DFT results

Q: What does DFT (r2SCAN) give for C2S3Sc6Se (space group C2/m)?
A: The band centre from the Fermi level (filled shells, S 3p) is -4.79 eV.